Calculated properties

| Crystal | Symmetry | Method | Result |
|---|---|---|---|
| rhombohedral In4GaSb5 | R3m | HSE | volume of the unit cell (hexagonal axes) 1016 Å³; number of formula units Z 3; volume per atom 33.88 Å³ |
| YTaO4 | P-4m2 | GGA-PBEsol | unit cell volume 67.47 Å³; number of formula units Z 1 |
| Sr3Mg4La | P4/mmm | r²SCAN | cell volume V 283.2 Å³; number of atoms in the cell 8; volume per atom 35.41 Å³ |
| tetragonal CsAgSe | P4/nmm | HSE06+D3 | conventional cell volume (Z = 2) 169.3 Å³ |
| NH4At | Imm2 | GGA-PBEsol | volume of the unit cell 202.7 Å³; number of formula units Z 2; volume per atom 16.89 Å³ |
| hexagonal Au2Pt | P6_3/mmc | GGA-PBEsol | cell volume (6 atoms) 99.47 Å³ |
| RbY2TlTe4 | P-6m2 | PET-OMat-S (machine-learned potential) | volume of the conventional unit cell 293.1 Å³; number of atoms in the cell 8 |
| Heusler TiCo2Al | Fm-3m | LDA | volume of the conventional unit cell 184.9 Å³; number of formula units Z 4 |
| L12 CoPt3 | - | LAK | cell volume (4 atoms) 60.96 Å³ |
| monoclinic BiTi2O6 | C2/m | r2SCAN+rVV10 | volume of the unit cell (36 atoms) 421.2 Å³ |
| trigonal AgHg2Pt3Se6 | P-3m1 | r²SCAN | cell volume V (Z = 1) 260.6 Å³ |
| hexagonal Fe6BSi2 | P-62m | HISS | unit cell volume (Z = 1) 99.33 Å³ |